Task: estimate the r²SCAN+rVV10 result for magnesium heptaboride (MgB7) (No. 74).
Answer: unit cell volume 502.4 Å³ and number of atoms in the cell 64

Task: estimate the optPBE-vdW result for YSe2 (P4/nmm).
Answer: unit cell volume (Z = 2) 140.4 Å³

Q: What does r²SCAN+SOC give for ordered NbGa0.5Al1.5 (No. 166)?
A: The conventional cell volume (hexagonal axes) is 280.9 Å³ and the number of atoms in the cell is 18.

Task: estimate the r²SCAN+U+rVV10 result for Mn2F5 (No. 2).
Answer: unit cell volume (Z = 2) 183.4 Å³

Q: What does rev-vdW-DF2 give for PtMo2Se2Te4 (No. 156)?
A: The volume of the conventional unit cell is 219.1 Å³ and the number of atoms in the cell is 9.

Q: What does r2SCAN give for SnPt3K2Se6 (No. 164)?
A: The unit cell volume (Z = 1) is 327.4 Å³ and the volume per atom is 27.28 Å³.

Task: estimate the r2SCAN result for Ga2AlP2As (Fmmm).
Answer: unit cell volume (24 atoms) 413.6 Å³ and volume per atom 17.23 Å³

Q: What does r2SCAN give for RhScB2 (No. 62)?
A: The cell volume (16 atoms) is 180.5 Å³.

Q: What does PET-MAD-S 1.6 (machine-learned potential) give for zinc-blende beryllium monosulfide (No. 216)?
A: The volume of the conventional unit cell is 115.4 Å³ and the number of atoms in the cell is 8.

Q: What does PBEsol give for InGaB2N4 (No. 123)?
A: The cell volume V is 72.35 Å³ and the number of formula units Z is 1.

Q: What does r2SCAN give for Zn3AuLa2Ge4 (No. 115)?
A: The cell volume is 200.6 Å³ and the number of atoms in the cell is 10.

Task: estimate the MACE-MPA-0 (machine-learned potential) result for Ti2AlCuO6 (No. 146).
Answer: unit cell volume (hexagonal axes) 303.6 Å³ and number of atoms in the cell 30

Task: estimate the r²SCAN+D3(BJ)-ATM result for RbMgSbBr6 (P312).
Answer: volume of the unit cell (Z = 1) 324.3 Å³

Task: estimate the r2SCAN result for AlYbSrLiSbSe2 (No. 194).
Answer: volume of the unit cell (Z = 4) 733.0 Å³ and volume per atom 26.18 Å³

Task: estimate the PBE result for simple cubic elemental phosphorus.
Answer: unit cell volume 14.65 Å³, number of atoms in the cell 1 and volume per atom 14.65 Å³

Q: What does HISS+SOC give for Cu5Zr (No. 191)?
A: The unit-cell volume (6 atoms) is 84.03 Å³.